Computed values

## In₄AuCu [I422, No. 97]
DFT-LDA results
remark: doubtful: it includes the strain energy of another functional's geometry
formation enthalpy: -0.09 eV/atom

## Ca2FeO4 [Pbam]
r²SCAN+U results
formation enthalpy: -2.50 eV/atom

## ordered K₀.₂₅Na₀.₇₅H [I4/mmm, No. 139]
r2SCAN meta-GGA results
formation enthalpy: -0.25 eV/atom

## Li8V5S14 [P21/m]
r2SCAN meta-GGA results
formation enthalpy: -1.22 eV/atom

## MgWRh₂ [P4/mmm, No. 123]
r2SCAN meta-GGA results
formation enthalpy: -0.33 eV/atom

## MnAlTe [F-43m, No. 216]
HSE06 hybrid DFT results
remark: not the ground state
formation enthalpy: 0.33 eV/atom

## LaCu₅Ga₇ [Imm2, No. 44]
r2SCAN meta-GGA results
formation enthalpy: -0.27 eV/atom

## KReBr₆ [R-3, No. 148]
r2SCAN meta-GGA results
formation enthalpy: -0.90 eV/atom